First-principles data

Compound, Symmetry, Case, Functional, Result
PbSnPt3TeS, R3m, "superlattice, 2/2 stacking", DFT-PBE, average volume per atom 23.2 Å³/atom
double perovskite barium manganese tungstate, -, -, PBEsol+DMFT at 600 K, relative DMFT spectral weight of the magnetic ions at the poorer gap edge (taken as 0 for no gap or a gap set by a wide band) 2 %; DMFT lasting moment m averaged over the Mn sites 4.8 μB
TiCrO3, R3c, -, DFT (r2SCAN), highest magnetic moment on any atom 2.20 μB; saturation magnetization 0.47 T; absolute spin polarisation at the Fermi level 100 %; energy of the lowest non-ferromagnetic order relative to the ferromagnetic state 61 meV per magnetic atom
Bi3B2F15, P-42m, -, DFT (r2SCAN), mass density 4.54 g/cm³; energy of cohesion 4.37 eV/atom
LaZn2Al2, I4/mmm, (103) surface, DFT (r2SCAN), vacuum work function 3.96 eV
MnF4 (manganese(IV) fluoride), Pna21, -, r2SCAN+U, total magnetic moment per atom 0.00 Bohr magnetons per atom
MoWBSi, P3m1, -, DFT (r2SCAN), ρλ perpendicular to the c-axis 10.51 10⁻¹⁶ Ω m²; c-axis resistivity–mean free path product 7.973 10⁻¹⁶ Ω m²
Gd2O, Pn-3m, -, DFT (r2SCAN), highest magnetic moment on any atom 7.01 μB; saturation magnetization 0.00 T; absolute spin polarisation at the Fermi level 0.0 %; energy of the lowest non-ferromagnetic order relative to the ferromagnetic state -52.4 meV per magnetic atom